Computed values

## Zr3TaSi4 [Pm]
DFT (LDA) results
unit cell volume (Z = 1): 130.7 Å³

## bronze-phase TiO2
PET-OMat-S (machine-learned potential) results
unit cell volume: 293.5 Å³
number of formula units Z: 8

## RuPtAl2 [P4/mmm]
N12 results
unit cell volume: 53.96 Å³
number of atoms in the cell: 4
volume per atom: 13.49 Å³

## InGa5P5Sb [P3m1, #156]
GFN1-xTB (tight binding) results
unit cell volume: 285.1 Å³
number of formula units Z: 1